Simulation summary

## Ir5Co4Ta4 in I4/m, No. 87
r2SCAN + SOC results
Co orbital magnetic moment (spin quantization axis along c): 0.068 μ_B
orbital magnetic moment of cobalt with spins along the a axis: 0.072 μ_B

## V2Co2Pd in P4/mbm
r2SCAN + SOC results
V orbital magnetic moment (spin quantization axis along c): 0.003 μ_B
orbital magnetic moment of vanadium with spins along the a axis: 0.001 μ_B

## RuAgNaCl6 in P-31c, No. 163
r2SCAN + SOC results
orbital contribution to the Ru magnetic moment with spins oriented along [0 1 −0.84]: 0.109 μ_B
orbital contribution to the Cl magnetic moment with spins oriented along [0 1 −0.84]: 0.007 μ_B
orbital contribution to the Ru magnetic moment with spins oriented along [0 1 0.40]: 0.099 μ_B
orbital contribution to the Cl magnetic moment with spins oriented along [0 1 0.40]: 0.006 μ_B

## AlMnCu2 Heusler alloy in Fm-3m, No. 225
r2SCAN + SOC results
orbital magnetic moment of copper with spins along the a axis: 0.004 μ_B

## PtRuFeTa in Pmmm, No. 47
r2SCAN + SOC results
Ta orbital moment for magnetization along the b axis: -0.025 μ_B
orbital magnetic moment of tantalum with spins along the a axis: -0.025 μ_B
orbital magnetic moment of iron with spins along the a axis: 0.063 μ_B

## Au4Mn in I4/m, No. 87
r2SCAN + SOC results
Au orbital magnetic moment (spin quantization axis along c): 0.011 μ_B
orbital magnetic moment of gold with spins along the a axis: 0.011 μ_B

## Ir2CoTi3 in P4/mmm, No. 123
r2SCAN + SOC results
Co orbital magnetic moment (spin quantization axis along c): 0.043 μ_B
Ir orbital magnetic moment (spin quantization axis along c): 0.000 μ_B
orbital magnetic moment of cobalt with spins along the a axis: 0.040 μ_B

## PdRhFeV in P4mm, No. 99
r2SCAN + SOC results
V orbital magnetic moment (spin quantization axis along c): -0.009 μ_B